Computed values

* wurtzite GaAs (P63mc): MS1 unit-cell volume (Z = 2) 92.75 Å³, volume per atom 23.19 Å³